First-principles data

PdSeS (P212121) by vdW-DF3-opt2 -> unit-cell volume (Z = 4) 242.6 Å³, volume per atom 20.22 Å³
RbAcS2 (R-3m, No. 166) by r2SCAN+rVV10 -> unit-cell volume (hexagonal axes) 389.8 Å³, number of atoms in the cell 12
Ta2NbCrV2C4 (Pm, No. 6) by revTPSS (remark: doubtful) -> unit-cell volume 112.9 Å³, number of atoms in the cell 10
MgPd2Zn3 (P6/mmm) by PBEsol -> unit-cell volume 94.56 Å³, number of formula units Z 1
CuAu-ordered GaAlAs2 by r2SCANh -> unit-cell volume 90.76 Å³, number of atoms in the cell 4, volume per atom 22.69 Å³
Mo4Te5Se3 (R3m, No. 160) by r2SCAN+rVV10 -> unit-cell volume (hexagonal axes) 859.0 Å³, number of atoms in the cell 36
BaLaAgBr6 (P-6, No. 174) by r2SCAN+rVV10 -> unit-cell volume (Z = 1) 267.8 Å³, volume per atom 29.76 Å³
Tl3Er2ScTe6 (C2/m, No. 12) by r2SCAN+rVV10 -> unit-cell volume 784.3 Å³, number of formula units Z 2
Ti2Mn3PdCd2 (Fmmm, No. 69) by PET-OMat-S (machine-learned potential) -> unit-cell volume 503.6 Å³, number of formula units Z 4
La2CoSn (R3m, No. 160) by LDA -> unit-cell volume (hexagonal axes, 12 atoms) 292.2 Å³
ZrTa3Si8 (Amm2, No. 38) by PBEsol -> unit-cell volume 365.3 Å³, number of formula units Z 2
WTi2S2Se4 (Cm, No. 8) by rVV10 -> unit-cell volume 379.1 Å³, number of formula units Z 2
ZrNi2Cu3 (Cmmm, No. 65) by MACE-MPA-0 (machine-learned potential) -> unit-cell volume 162.0 Å³, number of atoms in the cell 12
ZrHfNiSi3 (Amm2) by MS-B86bl -> unit-cell volume 193.5 Å³, number of atoms in the cell 12
CsHf2Ti4GaSi9Te2 (P-4m2) by r2SCAN -> unit-cell volume (Z = 1) 343.3 Å³
Na4Cd3Se5 (Pnma, No. 62) by r2SCAN+rVV10 -> unit-cell volume (48 atoms) 1193 Å³